Calculated properties

According to r²SCAN + SOC, p-type conduction in ScSbO4 in Cmmm has a thermopower S with 1e+18 carriers/cm³ at 600 K of 658 μV/K, a thermopower S with 1e+19 carriers/cm³ at 600 K of 460 μV/K, a thermopower S with 1e+20 carriers/cm³ at 600 K of 266 μV/K and a thermopower S with 1e+21 carriers/cm³ at 600 K of 105 μV/K. According to r²SCAN + SOC, p-type conduction in Rb2LiAsO4 in Cmc21 (remark: The holes are so heavy that they may hop rather than move in bands, which the calculation assumes) has a maximum S²σ/τ at 300 K of 12 ×10¹⁰ W/(m K² s), a maximum S²σ/τ at 600 K of 14 ×10¹⁰ W/(m K² s) and a maximum S²σ/τ at 900 K of 13 ×10¹⁰ W/(m K² s).